Calculated properties

With r2SCAN, we obtain for BaCaMg2Rh (P4/mmm) a magnetization M of 0.00 Bohr magnetons per atom. With r²SCAN+U+rVV10, we obtain for RbMoCl6 (Cm) a magnetization M of 0.00 Bohr magnetons per atom. Calculations on Zn2SiTe4 (I-4) with r²SCAN+rVV10 yield a magnetization M of 0.00 Bohr magnetons per atom. With HISS, we obtain for Sc3Ag3VS8 (R-3m) a magnetization M of 0.12 Bohr magnetons per atom. Calculations on SrCaLa2Ni (P4/mmm) with r2SCAN yield a magnetization M of 0.00 Bohr magnetons per atom. With r²SCAN+rVV10, we obtain for RbHgRuBr6 (P312) a magnetization M of 0.00 Bohr magnetons per atom. With r2SCAN, we obtain for Nb6Mn6ZnGaSi4 (P3) a magnetization M of 0.95 Bohr magnetons per atom. With r2SCAN, we obtain for Sr2CaCu3O6 (P4/mmm) a magnetization M of 0.02 Bohr magnetons per atom. Calculations on Al4Si2C5 (R-3m) with r²SCAN+rVV10 yield a magnetization M of 0.00 Bohr magnetons per atom. With r2SCAN, we obtain for Sc6Zr2O (C2/m) a magnetization M of 0.00 Bohr magnetons per atom. With r2SCAN, we obtain for Ti4Cr4Si7 (I4/mmm) a magnetization M of 0.00 Bohr magnetons per atom. With HSE06, we obtain for BaSnS2 (P2_1/c) a magnetization M of 0.00 Bohr magnetons per atom.